Y₂Co₃Ge₅ (C2/c, monoclinic) by PBE (remark: another spin order may be lower) -> total magnetic moment per formula unit 0.57 μB
BaB₂O₄ (Pbcn, orthorhombic) by r2SCAN -> total magnetic moment per formula unit 0.00 μB
BiTe2S6 (C2/m) by vdW-DF-cx -> total magnetic moment per formula unit 0.00 μB
PrH₃ (Pnnm, orthorhombic) by PBEsol (remark: 4f moments left out) -> total magnetic moment per formula unit 0.00 μB
Ba2UNiO6 (Fm-3m) by PBEsol+SOC -> total magnetic moment per formula unit 1.98 μB
Hf₅CSb₃ (P6₃/mcm, hexagonal) by r2SCAN -> total magnetic moment per formula unit 0.00 μB
TiMoN2 (P-6m2) by r2SCAN (remark: the magnetic order is undecided) -> total magnetic moment per formula unit 0.3 μB
SrSc2Se4 (P2/m) by HSEsol -> total magnetic moment per formula unit 0.00 μB
rock-salt SrTe by r2SCAN+rVV10 -> total magnetic moment per formula unit 0.00 μB
KAu₂ (I4/mmm, tetragonal) by PBE -> total magnetic moment per formula unit 0.00 μB
Cd₄ZnS₅ (I-4, tetragonal) by r2SCAN+rVV10 -> total magnetic moment per formula unit 0.00 μB
Cs₄Rb₂Mn₂O₇ (P2₁/c, monoclinic) by PBE+U (remark: another spin order may be lower) -> total magnetic moment per formula unit 6.0 μB
2H-BaMnO₃ (P6₃/mmc, hexagonal) by LAK (remark: other calculations of this phase find no net moment) -> total magnetic moment per formula unit 3.00 μB
Ni₅Be₄Si₂ (Immm, orthorhombic) by r2SCAN -> total magnetic moment per formula unit 0.00 μB
In₃NbS₆ (I-4m2, tetragonal) by r2SCAN+rVV10 (remark: the magnetic order is undecided) -> total magnetic moment per formula unit 0.00 μB
RuFeSi (Cmcm) by PBEsol -> total magnetic moment per formula unit 2.02 μB
Li₂CrMoS₄ (P2/c, monoclinic) by r2SCAN -> total magnetic moment per formula unit 0.00 μB
MnBiS₂Cl (C2/m, monoclinic) by PBE+U (remark: another spin order may be lower) -> total magnetic moment per formula unit 5.0 μB
RuPtPdCu (F-43m, cubic) by r2SCAN+rVV10 (remark: another spin order may be lower) -> total magnetic moment per formula unit 3.05 μB
BaMgSb (I4/mmm, tetragonal) by r2SCAN+rVV10 -> total magnetic moment per formula unit 0.00 μB
Pd3AuTl2Se (I4/mmm) by r2SCAN+rVV10 -> total magnetic moment per formula unit 0.00 μB
NaYMnWO₆ (P2₁, monoclinic) by r2SCAN+U -> total magnetic moment per formula unit 0.00 μB
Cr₂S₃ (R-3c, rhombohedral) by r2SCAN -> total magnetic moment per formula unit 0.00 μB
VFe (P4/mmm) by LDA (remark: another spin order may be lower) -> total magnetic moment per formula unit 0.68 μB
Si₃O₄ (P2, monoclinic) by r2SCAN -> total magnetic moment per formula unit 0.00 μB
Mg₄InAl₃Cr₄S₁₆ (P2/m, monoclinic) by HSE06 -> total magnetic moment per formula unit 0.00 μB
KLiBaZnF6 (F-43m) by r2SCAN -> total magnetic moment per formula unit 0.00 μB
NiMnF₄ (Cmmm, orthorhombic) by r2SCAN+U -> total magnetic moment per formula unit 3.0 μB
V2Hf2O7 (C2/m) by PBEsol (remark: another spin order may be lower) -> total magnetic moment per formula unit 4.00 μB
Ti₃VO₈ (C222, orthorhombic) by r2SCAN+U (remark: the magnetic order is undecided) -> total magnetic moment per formula unit 1.00 μB
Co₂PtSe₆ (C2/m, monoclinic) by r2SCAN+rVV10 -> total magnetic moment per formula unit 0.00 μB
FePO3 (C2/m) by LDA+U (remark: not the ground state) -> total magnetic moment per formula unit 0.00 μB